Calculated properties

When TaNi12In3 (P4/mmm, no. 123) is calculated with r2SCAN, the Drude plasma energy ħΩ_p is 2.54 eV, the root mean square (RMS) electron velocity on the Fermi surface is 2.42 ×10⁵ m/s, the figure of merit ρ_0λ is 22.7 ×10⁻¹⁶ Ω m², the ħω_p,min is 1.81 eV, the maximum plasma energy ħω_p is 2.83 eV and the product of resistivity and electron mean free path along the most favourable axis is 18.0 ×10⁻¹⁶ Ω m². We ran r2SCAN on YIrAl (Pnma, no. 62) and found that its Drude plasma energy ħΩ_p is 3.44 eV, its root mean square (RMS) electron velocity on the Fermi surface is 3.90 ×10⁵ m/s, its figure of merit ρ_0λ is 17.3 ×10⁻¹⁶ Ω m², its ħω_p,min is 2.02 eV, its maximum plasma energy ħω_p is 4.40 eV and its product of resistivity and electron mean free path along the most favourable axis is 10.9 ×10⁻¹⁶ Ω m². We ran r2SCAN+rVV10 on SrCaSb4 (Pm) and found that its Drude plasma energy ħΩ_p is 1.28 eV, its root mean square (RMS) electron velocity on the Fermi surface is 3.72 ×10⁵ m/s, its figure of merit ρ_0λ is 129 ×10⁻¹⁶ Ω m², its ħω_p,min is 0.75 eV, its maximum plasma energy ħω_p is 1.62 eV and its product of resistivity and electron mean free path along the most favourable axis is 94.1 ×10⁻¹⁶ Ω m². We ran r2SCAN on Gd2Cu2Cd (P4/mbm) and found that its Drude plasma energy ħΩ_p is 3.64 eV, its root mean square (RMS) electron velocity on the Fermi surface is 3.88 ×10⁵ m/s, its figure of merit ρ_0λ is 16.1 ×10⁻¹⁶ Ω m², its ħω_p,min is 3.45 eV, its maximum plasma energy ħω_p is 4.00 eV and its product of resistivity and electron mean free path along the most favourable axis is 11.9 ×10⁻¹⁶ Ω m². We ran r2SCAN on Ca3Pt3Tl2Pb (Amm2, no. 38) and found that its Drude plasma energy ħΩ_p is 3.79 eV, its root mean square (RMS) electron velocity on the Fermi surface is 5.75 ×10⁵ m/s, its figure of merit ρ_0λ is 21.9 ×10⁻¹⁶ Ω m², its ħω_p,min is 3.64 eV, its maximum plasma energy ħω_p is 3.95 eV and its product of resistivity and electron mean free path along the most favourable axis is 20.8 ×10⁻¹⁶ Ω m². When Sr2CuRhO6 (I4/m, no. 87) is calculated with r2SCAN, the Drude plasma energy ħΩ_p is 2.01 eV, the root mean square (RMS) electron velocity on the Fermi surface is 3.02 ×10⁵ m/s, the figure of merit ρ_0λ is 42.7 ×10⁻¹⁶ Ω m², the ħω_p,min is 1.72 eV, the maximum plasma energy ħω_p is 2.49 eV and the product of resistivity and electron mean free path along the most favourable axis is 33.0 ×10⁻¹⁶ Ω m². We ran r2SCAN on Ba2Mg5Sn3 (Ibam) and found that its Drude plasma energy ħΩ_p is 2.20 eV, its root mean square (RMS) electron velocity on the Fermi surface is 4.57 ×10⁵ m/s, its figure of merit ρ_0λ is 51.3 ×10⁻¹⁶ Ω m², its ħω_p,min is 1.53 eV, its maximum plasma energy ħω_p is 2.88 eV and its product of resistivity and electron mean free path along the most favourable axis is 34.9 ×10⁻¹⁶ Ω m². We ran r2SCAN on Sc2Cu3Au (P4mm, no. 99) and found that its Drude plasma energy ħΩ_p is 4.23 eV, its root mean square (RMS) electron velocity on the Fermi surface is 5.64 ×10⁵ m/s, its figure of merit ρ_0λ is 16.3 ×10⁻¹⁶ Ω m², its ħω_p,min is 3.43 eV, its maximum plasma energy ħω_p is 4.58 eV and its product of resistivity and electron mean free path along the most favourable axis is 14.3 ×10⁻¹⁶ Ω m². We ran r2SCAN on TiNi14Si (P4/mmm, no. 123) and found that its Drude plasma energy ħΩ_p is 3.22 eV, its root mean square (RMS) electron velocity on the Fermi surface is 1.83 ×10⁵ m/s, its figure of merit ρ_0λ is 12.1 ×10⁻¹⁶ Ω m², its ħω_p,min is 2.72 eV, its maximum plasma energy ħω_p is 3.44 eV and its product of resistivity and electron mean free path along the most favourable axis is 11.2 ×10⁻¹⁶ Ω m². We ran r2SCAN on MnNiCu2 (P4/mmm, no. 123) and found that its Drude plasma energy ħΩ_p is 5.70 eV, its root mean square (RMS) electron velocity on the Fermi surface is 7.70 ×10⁵ m/s, its figure of merit ρ_0λ is 12.8 ×10⁻¹⁶ Ω m², its ħω_p,min is 5.65 eV, its maximum plasma energy ħω_p is 5.78 eV and its product of resistivity and electron mean free path along the most favourable axis is 12.3 ×10⁻¹⁶ Ω m². We ran r2SCAN+rVV10 on La3BiNSe (P21/m) and found that its Drude plasma energy ħΩ_p is 2.03 eV, its root mean square (RMS) electron velocity on the Fermi surface is 3.12 ×10⁵ m/s, its figure of merit ρ_0λ is 39.7 ×10⁻¹⁶ Ω m², its ħω_p,min is 1.72 eV, its maximum plasma energy ħω_p is 2.33 eV and its product of resistivity and electron mean free path along the most favourable axis is 31.9 ×10⁻¹⁶ Ω m². When Ti2MnIr2CuAl2 (P-4m2, no. 115) is calculated with r2SCAN, the Drude plasma energy ħΩ_p is 3.20 eV, the root mean square (RMS) electron velocity on the Fermi surface is 4.38 ×10⁵ m/s, the figure of merit ρ_0λ is 22.2 ×10⁻¹⁶ Ω m², the ħω_p,min is 3.14 eV, the maximum plasma energy ħω_p is 3.24 eV and the product of resistivity and electron mean free path along the most favourable axis is 21.1 ×10⁻¹⁶ Ω m². When Sc5Bi2Sb2 (Cmce) is calculated with r2SCAN, the Drude plasma energy ħΩ_p is 1.37 eV, the root mean square (RMS) electron velocity on the Fermi surface is 2.08 ×10⁵ m/s, the figure of merit ρ_0λ is 57.8 ×10⁻¹⁶ Ω m², the ħω_p,min is 1.30 eV, the maximum plasma energy ħω_p is 1.44 eV and the product of resistivity and electron mean free path along the most favourable axis is 53.4 ×10⁻¹⁶ Ω m². When Y2ZnGa8 (P4/mmm, no. 123) is calculated with r2SCAN, the Drude plasma energy ħΩ_p is 5.69 eV, the root mean square (RMS) electron velocity on the Fermi surface is 8.20 ×10⁵ m/s, the figure of merit ρ_0λ is 13.4 ×10⁻¹⁶ Ω m², the ħω_p,min is 4.96 eV, the maximum plasma energy ħω_p is 6.02 eV and the product of resistivity and electron mean free path along the most favourable axis is 12.4 ×10⁻¹⁶ Ω m². When ordered Hf0.25Zr0.75Sb (R3, no. 146) is calculated with r2SCAN, the Drude plasma energy ħΩ_p is 3.75 eV, the root mean square (RMS) electron velocity on the Fermi surface is 5.39 ×10⁵ m/s, the figure of merit ρ_0λ is 20.1 ×10⁻¹⁶ Ω m², the ħω_p,min is 3.74 eV, the maximum plasma energy ħω_p is 3.77 eV and the product of resistivity and electron mean free path along the most favourable axis is 19.9 ×10⁻¹⁶ Ω m². We ran r2SCAN on VFe14Si (Cmmm, no. 65) and found that its Drude plasma energy ħΩ_p is 3.66 eV, its root mean square (RMS) electron velocity on the Fermi surface is 3.32 ×10⁵ m/s, its figure of merit ρ_0λ is 14.6 ×10⁻¹⁶ Ω m², its ħω_p,min is 3.48 eV, its maximum plasma energy ħω_p is 3.80 eV and its product of resistivity and electron mean free path along the most favourable axis is 14.1 ×10⁻¹⁶ Ω m². When HfTaMn4 (P-3m1, no. 164) is calculated with r2SCAN, the Drude plasma energy ħΩ_p is 1.67 eV, the root mean square (RMS) electron velocity on the Fermi surface is 1.57 ×10⁵ m/s, the figure of merit ρ_0λ is 31.0 ×10⁻¹⁶ Ω m², the ħω_p,min is 1.40 eV, the maximum plasma energy ħω_p is 2.10 eV and the product of resistivity and electron mean free path along the most favourable axis is 20.0 ×10⁻¹⁶ Ω m². We ran r2SCAN on Y4GaCSb (Cmcm, no. 63) and found that its Drude plasma energy ħΩ_p is 1.31 eV, its root mean square (RMS) electron velocity on the Fermi surface is 3.80 ×10⁵ m/s, its figure of merit ρ_0λ is 115 ×10⁻¹⁶ Ω m², its ħω_p,min is 1.09 eV, its maximum plasma energy ħω_p is 1.63 eV and its product of resistivity and electron mean free path along the most favourable axis is 84.0 ×10⁻¹⁶ Ω m². When CaLa7Y4 (P-1, no. 2) is calculated with r2SCAN, the Drude plasma energy ħΩ_p is 1.83 eV, the root mean square (RMS) electron velocity on the Fermi surface is 2.12 ×10⁵ m/s, the figure of merit ρ_0λ is 33.4 ×10⁻¹⁶ Ω m², the ħω_p,min is 1.54 eV, the maximum plasma energy ħω_p is 2.17 eV and the product of resistivity and electron mean free path along the most favourable axis is 25.0 ×10⁻¹⁶ Ω m². When Hf2IrPt (Cmcm, no. 63) is calculated with r2SCAN, the Drude plasma energy ħΩ_p is 3.92 eV, the root mean square (RMS) electron velocity on the Fermi surface is 4.68 ×10⁵ m/s, the figure of merit ρ_0λ is 16.5 ×10⁻¹⁶ Ω m², the ħω_p,min is 1.86 eV, the maximum plasma energy ħω_p is 5.76 eV and the product of resistivity and electron mean free path along the most favourable axis is 7.87 ×10⁻¹⁶ Ω m². When Sc5Sn2Bi2 (Cmce) is calculated with r2SCAN, the Drude plasma energy ħΩ_p is 1.42 eV, the root mean square (RMS) electron velocity on the Fermi surface is 1.81 ×10⁵ m/s, the figure of merit ρ_0λ is 51.9 ×10⁻¹⁶ Ω m², the ħω_p,min is 0.96 eV, the maximum plasma energy ħω_p is 1.62 eV and the product of resistivity and electron mean free path along the most favourable axis is 42.4 ×10⁻¹⁶ Ω m². We ran r2SCAN+rVV10 on PbCl3F4 (P-1, no. 2) and found that its Drude plasma energy ħΩ_p is 0.57 eV, its root mean square (RMS) electron velocity on the Fermi surface is 1.12 ×10⁵ m/s, its figure of merit ρ_0λ is 215 ×10⁻¹⁶ Ω m², its ħω_p,min is 0.34 eV, its maximum plasma energy ħω_p is 0.70 eV and its product of resistivity and electron mean free path along the most favourable axis is 134 ×10⁻¹⁶ Ω m². When EuMn2GeN (Cmcm, no. 63) is calculated with r2SCAN, the Drude plasma energy ħΩ_p is 1.53 eV, the root mean square (RMS) electron velocity on the Fermi surface is 1.63 ×10⁵ m/s, the figure of merit ρ_0λ is 43.1 ×10⁻¹⁶ Ω m², the ħω_p,min is 0.69 eV, the maximum plasma energy ħω_p is 2.35 eV and the product of resistivity and electron mean free path along the most favourable axis is 21.2 ×10⁻¹⁶ Ω m². When La2NiSn3 (Pmm2, no. 25) is calculated with r2SCAN, the Drude plasma energy ħΩ_p is 2.06 eV, the root mean square (RMS) electron velocity on the Fermi surface is 3.19 ×10⁵ m/s, the figure of merit ρ_0λ is 41.0 ×10⁻¹⁶ Ω m², the ħω_p,min is 2.02 eV, the maximum plasma energy ħω_p is 2.12 eV and the product of resistivity and electron mean free path along the most favourable axis is 35.3 ×10⁻¹⁶ Ω m².